Computed values

Task: estimate the LDA result for LaBiO4 (space group I41/a).
Answer: volume of the conventional unit cell (24 atoms) 341.8 Å³

Task: estimate the r²SCAN+D3(BJ)-ATM result for InGa4NAs4 (space group Cm).
Answer: volume of the conventional unit cell 414.1 Å³, number of formula units Z 2 and volume per atom 20.70 Å³

Q: What does PET-MAD-S 1.6 (machine-learned potential) give for Ag2SrSnCl6 (space group R3)?
A: The volume of the conventional unit cell (hexagonal axes, Z = 3) is 833.8 Å³.

Task: estimate the HSE06 result for Li2InAlSeS3 (space group Cm).
Answer: volume of the conventional unit cell 349.2 Å³, number of formula units Z 2 and volume per atom 21.82 Å³

Q: What does r²SCAN give for Ba5ZnIn4 (space group P4/mmm)?
A: The volume of the conventional unit cell is 378.4 Å³ and the number of formula units Z is 1.

Q: What does MACE-MPA-0 (machine-learned potential) give for ordered Si0.5Ge0.5 (space group Imm2)?
A: The volume of the conventional unit cell (12 atoms) is 260.6 Å³.

Q: What does rev-vdW-DF2 give for tausonite (SrTiO3)?
A: The volume of the conventional unit cell is 59.90 Å³ and the number of formula units Z is 1.

Q: What does r²SCAN+rVV10 give for ThCu2Sn2 (space group P4/nmm)?
A: The volume of the conventional unit cell (Z = 2) is 205.1 Å³.

Q: What does LDA give for HfAgSiAs (space group P4/nmm)?
A: The volume of the conventional unit cell is 134.1 Å³ and the number of formula units Z is 2.

Q: What does r²SCAN+rVV10 give for Sr2ZrSe4 (space group Pbam)?
A: The volume of the conventional unit cell is 394.0 Å³ and the number of formula units Z is 2.

Q: What does r²SCAN+rVV10 give for antiperovskite Ca3PbO?
A: The volume of the conventional unit cell (Z = 1) is 111.8 Å³.

Q: What does vdW-DF-cx give for PbO (space group Cmce) (remark: doubtful: this method may have relaxed the cell to another structure than the given one)?
A: The volume of the conventional unit cell (Z = 8) is 298.4 Å³ and the volume per atom is 18.65 Å³.

Task: estimate the r²SCAN+D3(BJ) result for Ti3CN2 (space group P-3m1).
Answer: volume of the conventional unit cell (Z = 1) 57.42 Å³

Task: estimate the PBEsol result for ZrTi2CdIn2 (space group I4/mmm).
Answer: volume of the conventional unit cell (Z = 4) 460.0 Å³

Q: What does r²SCAN+D4 give for GeP (space group P3m1)?
A: The volume of the conventional unit cell is 132.9 Å³ and the number of atoms in the cell is 6.

Q: What does PBEsol give for Ta2Nb2C3N (space group P3m1)?
A: The volume of the conventional unit cell is 86.59 Å³ and the number of atoms in the cell is 8.